DFT results

Formula & Symmetry & System & Functional & Surface energy γ [J/m2] \\
\hline
HgGeSe & P21/m & (10-1) surface & r2SCAN+rVV10 & 0.38 \\
(111̄) VWO₅ surface & No. 12 & - & r2SCAN+U+rVV10 & 0.61 \\
(010) β-Gd₂B₄O₉ surface & - & - & r2SCAN & 0.93 \\
stannite Cu2HgSiTe4 & I-42m & (103) surface & r2SCAN+rVV10 & 0.53 \\
Pr3SnN & Pm-3m & (100) surface & r2SCAN & 0.87 \\
hcp Dy & P63/mmc & (0001) surface & r2SCAN & 1.01 \\
(101̄1) BaMn₂Bi₂ surface & No. 164 & - & r2SCAN+rVV10 & 0.76 \\
(100) Ta₄Nb₃Te₁₄ surface & No. 40 & - & r2SCAN+rVV10 & 0.15 \\